DFT results

DFT (r2SCAN) predicts that the zirconium copper silicide Zr$_{3}$Cu$_{2}$Si$_{4}$ (C2/m) has a C$_{11}$ of 226 GPa, a C$_{12}$ of 114 GPa, a C$_{13}$ of 77.7 GPa, a C$_{22}$ of 282 GPa, a C$_{23}$ of 96.9 GPa and a C$_{33}$ of 277 GPa.
r2SCAN+SOC predicts that NaCl-type ErSb (remark: The undoped crystal's own electrons and holes change the coefficient by 10 μV/K or more up to 10²¹ per cm³ at 300 K, up to 10²¹ at 600 K and up to 10²¹ at 900 K, and the second set's often at heavier doping and lower temperature too. Those values, of which some even have their sign reversed, hang on the overlap, and on giving electrons and holes the same relaxation time. r2SCAN can close a real gap. In the DFT code and without spin-orbit coupling, HSE06 gives these bands no gap) has an undoped electrical conductivity over relaxation time at 300 K of 120 ×10¹⁸ per Ω m s, an undoped electrical conductivity over relaxation time at 600 K of 120 ×10¹⁸ per Ω m s and an undoped electrical conductivity over relaxation time at 900 K of 120 ×10¹⁸ per Ω m s.
r2SCAN with HSE06 band edges gives calcium-site neodymium ($\mathrm{Nd_{Ca}}$) in CaLi$_{2}$GeO$_{4}$ (I$\bar{4}$2m) (remark: 4f levels left out) a transition level ε(+/−) measured from the VBM of 5.24 eV and a transition level ε(+/−) measured down from the CBM of 0.94 eV.
r2SCAN+U gives CuSeO$_{3}$ (Pnma) a rigidity modulus of 15 GPa and a Young's modulus (Y) of 31 GPa.
r2SCAN+rVV10 with HSE06 band edges predicts that selenium-site nitrogen ($\mathrm{N_{Se}}$) in AuAgTeSe$_{3}$ (P2$_{1}$/m) (site 2e at 0.4 0.25 0.35, in the growth that favours it most) has an E$_{form}$ at the VBM (q = 0) of 3.44 eV and an E$_{form}$ at the VBM (q = -1) of 3.61 eV.
hybrid DFT (HSE06) predicts that a calcium–vacancy defect pair ($\mathrm{Ca_{Al}}$–$\mathrm{V_{Al}}$) in wurtzite AlN (remark: Ca_Al–v_Al(+2) can rearrange into a lower defect; the host may rearrange around Ca_Al–v_Al(+2); Ca_Al–v_Al can rearrange into a lower defect; v_Al can rearrange into a lower defect) has an E$_{bind}$ (positive if bound) for $\mathrm{Ca_{Al}}^{+}$ + $\mathrm{V_{Al}}^{+}$ -> ($\mathrm{Ca_{Al}}$-$\mathrm{V_{Al}}$)$^{2+}$ of 2.07 eV.
DFT (r2SCAN) gives the copper silicide Cu$_{3}$Si (I4/mmm) an absorption cross section per particle volume (C$_{abs}$/V) for a small sphere immersed in water, 400 to 700 nm of 25 μm²/μm³ and an absorption cross section per particle volume (C$_{abs}$/V) for a small sphere immersed in water, 700 to 1350 nm of 3.2 μm²/μm³.
DFT (r2SCAN) gives intermetallic PtZn$_{2}$Ga (P6$_{3}$/mmc) an absorption cross section per particle volume (C$_{abs}$/V) for a small sphere immersed in water, 400 to 700 nm of 13 μm²/μm³ and an absorption cross section per particle volume (C$_{abs}$/V) for a small sphere immersed in water, 700 to 1350 nm of 7.2 μm²/μm³.
r2SCAN+U predicts that the barium nickel vanadium oxide BaNi$_{2}$V$_{2}$O$_{8}$ (R$\bar{3}$) has a u$_{rms}$,∥c(O, 298 K) of 0.096 Å and an rms vibrational amplitude of oxygen in a direction perpendicular to c at 298 K of 0.088 Å.
hybrid DFT (HSE06) predicts that cubic CuCs$_{2}$SbCl$_{6}$ has a calculated band-gap energy of 1.81 eV. When CuCs2SbCl6 (double perovskite, Fm-3m) is measured, the optical gap is 1.5 eV (film, 298 K, direct, UV-Vis Tauc plot).
DFT (r2SCAN) gives intermetallic CrCo$_{2}$Pd$_{9}$ (P4/mmm) (remark: metallic, and in good metals electrons carry most of the heat) a B/G of 3.07, a longitudinal wave speed c$_{L}$ of 4.78 km s⁻¹, a shear sound velocity of 2.28 km s⁻¹, a v$_{m}$ of 2.56 km s⁻¹, a θ$_{Debye}$ of 314 K and a theoretical minimum κ$_{L}$ of 0.88 W/m-K.
DFT (r2SCAN) gives LaTeF (P$\bar{6}$m2) an electron Fröhlich parameter α$_{e}$ of 1.05, an electron polaron binding energy of 30 meV, an effective mass of the electron polaron of 0.37 m_0, a hole Fröhlich parameter α$_{h}$ of 1.59, an E$_{bind}$ of the hole polaron of 46 meV and a hole effective mass including the polaron correction of 1.2 m_0.
r2SCANh predicts that α-Mn$_{3}$O$_{4}$ has a C$_{33}$ of 174 GPa, a C$_{44}$ of 54.9 GPa and a C$_{66}$ of 26.4 GPa.
DFT (r2SCAN) gives intermetallic Ti$_{5}$CrRu$_{6}$ (Immm) an ω$_{p}$ of 3.29 eV, an rms band velocity at the Fermi level of 3.92 ×10⁵ m/s, a product of electrical resistivity ρ and carrier mean free path λ of 22.8 ×10⁻¹⁶ Ω m², an ω$_{p}$,min of 3.02 eV, a maximum plasma energy ħω_p of 3.44 eV and a product of resistivity and electron mean free path along the most favourable axis of 20.3 ×10⁻¹⁶ Ω m².
the study of doping limits (r2SCAN+rVV10, against HSE06's band edges) predicts that Sr$_{5}$Ba$_{2}$B$_{4}$S$_{13}$ (C2/c) has an n-type dopability limit below the conduction-band minimum (CBM) of 0.699 eV and a p-type pinning energy relative to the VBM of 0.06 eV.
r2SCAN+rVV10 gives PdO2 (P-3m1) an electron band mass of 0.70 m_0.